Simulation summary

Task: estimate the r2SCAN+rVV10 result for PtSeTe [C2/m].
Answer: heat of formation -0.40 eV atom⁻¹

Q: What does DFT-r2SCAN give for CuZn2GaS4 [I-4]?
A: The bulk modulus is 82 GPa.

Q: What does DFT-r2SCAN give for the 99Ru Mössbauer parameters of CaRu2Ga2B [#123]?
A: The Ru Mössbauer shift δ (w.r.t. Ru metal) is -0.34 mm/s, the Ru Mössbauer quadrupole coupling constant e²qQ is 0.62 mm/s, the main component V_zz of the EFG tensor at Ru is 8.01 ×10²¹ V/m² and the (V_xx − V_yy)/V_zz at the Ru site is 0.86.

Task: estimate the QSGW result for NaLiSnF6 [#149] (on the lattice of NaLiTiF6).
Answer: computed minimum vertical band gap 11.93 eV

Task: estimate the r2SCAN with HSE06 band edges result for indium incorporated on the mercury sublattice (In(Hg)) in Hg2P2O7·2H2O [#2] (site 2i at 0.26 0.64 0.26) (remark: further charges may be stable).
Answer: (+/0) donor level above the valence band 3.06 eV and (+/0) donor level below the conduction band 0.71 eV

Q: What does r2SCAN+rVV10 give for Ag2SiS3 [Cc]?
A: The magnetic moment per atom is 0.00 Bohr magnetons per atom.

As measured, La2Se3 (Th3P4 type, I-43d) has a Debye temperature of 240 K (calorimetric, from heat capacity at 70 K).
Q: What does r2SCAN+rVV10 give for La2Se3 [#62]?
A: The upper limit of the phonon spectrum is 216 1/cm, the frequency of the uppermost LO branch as q → 0 is 216 1/cm, the centroid of the phonon DOS is 122 1/cm, the first-moment Debye temperature is 235 K, the largest gap in the vibrational density of states (VDOS) is 0 1/cm and the E_ZPE is 22.8 meV/atom.

Q: What does r2SCAN+rVV10 give for BiMnSe2Cl [C2/m]?
A: The magnetic moment per atom is 0.00 Bohr magnetons per atom.

Task: estimate the DFT-r2SCAN result for MoNi4 [I4/m] (at 600 K) (remark: metallic, and in good metals electrons carry most of the heat; by r2SCAN, their part is 22 W/(m K) at 300 K; the lattice part leaves out scattering by electrons, so may be too high).
Answer: phonon thermal conductivity along the a axis 8.9 W/m-K, lattice thermal conductivity along [010] 8.9 W/m-K and κ_L along c 10 W/m-K

Task: estimate the r2SCAN+rVV10 result for chalcopyrite ZnGeAs2 [I-42d].
Answer: G_iso 44.2 GPa, isotropic Young's modulus 110 GPa, isotropic Poisson ratio ν 0.247, C11 113 GPa, C12 52.0 GPa and C13 52.9 GPa

Q: What does DFT-r2SCAN give for Rb2Y2NpO6 [#12]?
A: The energy above the convex hull is 29 meV/atom, the cohesive energy is 5.96 eV atom⁻¹, the mass density is 5.44 g cm⁻³ and the formation energy with SOC is -3.127 eV atom⁻¹.

Task: estimate the SevenNet-l3i5 (machine-learned potential) result for MgZn2Al2O6 [#160].
Answer: lowest ω_opt(Γ) (< 0 if imaginary) 71.92 1/cm

Q: What does MS2 give for Sn7C [#25] (+0.75% uniaxial strain along [001])?
A: The density of states within about 0.2 eV of the Fermi energy is 0.186 states/eV per atom.

Q: What does PBEsol+DMFT give for V3ZnN2 [#194]?
A: The max. long-lived d moment (PM state) is 0.325 Bohr magnetons, the maximum equal-time d-shell moment is 1.859 Bohr magnetons and the quasiparticle mass enhancement is 1.382.

Q: What does at 0 K, PBEsol give for RbKTa2O6 [#225]?
A: The largest clamped electro-optic coefficient is 119.55 pm/V, the maximum clamped electro-optic figure of merit n³r is 1536.5 pm/V and the maximum clamped n³r/ε (ε along the applied field) is 6.99 pm/V.

Q: What does DFT-r2SCAN give for chalcopyrite ZnGeN2 (at 600 K)?
A: The median mean free path of heat-carrying phonons is 120 nm, the median velocity of the phonons responsible for heat conduction is 4.1 km/s and the median τ of heat-carrying phonons is 29 ps.

Experiment gives Mg2C3 (C2/m) a bulk modulus of 103 GPa (β, monoclinic).
Q: What does DFT-r2SCAN give for Mg2C3 [#12]?
A: The bulk modulus is 117 GPa.

Q: What does HSE06 with spin–orbit coupling give for holes in ScPS4 [P-1]?
A: The thermopower S with 1e+18 carriers/cm³ at 600 K is 697 μV/K, the thermopower S with 1e+19 carriers/cm³ at 600 K is 499 μV/K, the thermopower S with 1e+20 carriers/cm³ at 600 K is 304 μV/K and the thermopower S with 1e+21 carriers/cm³ at 600 K is 131 μV/K.

Q: What does DFT-PBEsol give for Ta2NbW3 [#65] (remark: without LO-TO splitting)?
A: The ω_max(Γ) is 247 1/cm.

Task: estimate the DFT-r2SCAN result for CsC2N5 [#15].
Answer: average volume of cesium atoms by Bader partitioning 37.5 Å3, average volume of carbon atoms by Bader partitioning 9.0 Å3 and average volume of nitrogen atoms by Bader partitioning 16.6 Å3

Task: estimate the r2SCAN+rVV10 result for Fm-3m NaCl(100) on P4/nmm NdOBr(001).
Answer: W_sep 0.332 J/m2, minimum interfacial distance 2.91 Å and interfacial dipole energy -0.342 eV

Task: estimate the r2SCAN+rVV10 shifted to the HSE06 gap result for Rb2BaUTe4 [P2/m].
Answer: computed absorption onset energy minus bandgap 0.70 eV, lowest photon energy with direct absorption coefficient α_dir ≥ 10 μm⁻¹ 2.70 eV, absorption coefficient at 589 nm from direct transitions 0.92 per μm and limiting efficiency of a 0.5-micrometre-thick solar cell based on the direct absorption spectrum 13.2 %

Task: estimate the r2SCAN+rVV10 shifted to the HSE06 gap result for C4H12AgCsN2O8S4 [#15].
Answer: long-wavelength refractive index 1.65, high-frequency dielectric constant 2.71, 589 nm refractive index 1.66, Δn (long-wavelength limit) 0.027, birefringence Δn at 589 nm 0.029 and Abbe's number 60

Task: estimate the DFT-r2SCAN result for NaHg2IO6 [#148].
Answer: heat of formation -0.65 eV atom⁻¹